Calculated properties

V3AlC2 (space group P63/mmc, hexagonal) by PBEsol+DMFT at 600 K with a fixed double counting => smaller of the magnetic-ion shares of the valence and conduction band edge states in DMFT, taken as 0 when no gap exists or a wide band sets it 0.00 %, electronic heat capacity coefficient by DMFT 8.04 mJ/(mol K²)